Compound & Theory & Remark & κ_tot(300 K) [W/mK] & Electronic contribution to the thermal conductivity at 300 K [W/mK] & κ_lat at T = 300 K [W/mK] \\
\hline
amorphous Mo64Nb36 & r²SCAN & a learned potential made the glass; this method failed its lab check & 7.94 & 7.10 & 0.83 \\
amorphous W48Zr38Al14 & r²SCAN & a learned potential made the glass; this method failed its lab check & 5.11 & 4.62 & 0.49 \\
a-W5TaB4 & r²SCAN & a learned potential made the glass; this method failed its lab check & 4.73 & 4.22 & 0.51 \\